Computed values

At the the study of doping limits (r²SCAN, against HSE06's band edges) level, Sb2O5 [#15] shows a p-type pinning energy relative to the VBM of 1.28 eV and an n-type doping limit below the CBM of -2.20 eV.